Within r2SCAN+rVV10, Gd₂Hf₂O₇ (gadolinium hafnate) (Fd3̄m) is found to have a cell volume V (88 atoms) of 1160 Å³. helvine (Be₃Mn₄Si₃O₁₂S) was studied in vdW-DF3-opt2, where its cell volume V (46 atoms) equals 562.1 Å³. AuCu3-type uranium trialuminide was studied in rVV10, where its cell volume V (Z = 1) equals 78.76 Å³. Within PBEsol, VAu₃ (Pm3̄m) is found to have a cell volume V of 66.41 Å³ and a number of formula units Z of 1. Within r2SCAN, TiMoNi₂B₂ (P2₁/m) is found to have a cell volume V (Z = 2) of 122.6 Å³ and a volume per atom of 10.22 Å³. Within r2SCAN, LiCu₂Cd₄Ga₃Se₁₀ (C2) is found to have a cell volume V (40 atoms) of 990.8 Å³. Within PBEsol, Al10Sb5PAs4 (P1) is found to have a cell volume V (20 atoms) of 512.8 Å³. In(SeO₄)(OH) (P2₁/c) was studied in HSE06+D3, where its cell volume V equals 417.6 Å³, its number of formula units Z equals 4 and its volume per atom equals 13.05 Å³. YNi₂B₂C (yttrium nickel borocarbide) (I4/mmm) was studied in PBEsol, where its cell volume V equals 126.6 Å³ and its number of formula units Z equals 2. K₂AcLaO₄ (P2/m) was studied in r2SCAN, where its cell volume V equals 154.9 Å³ and its number of formula units Z equals 1. Al₃AsS₃ (Cm) was studied in r2SCAN, where its cell volume V equals 314.4 Å³, its number of atoms in the cell equals 14 and its volume per atom equals 22.46 Å³. Within PET-OMat-S (machine-learned potential), YRh₂P₂ (P4/nmm) is found to have a cell volume V of 160.9 Å³ and a number of formula units Z of 2.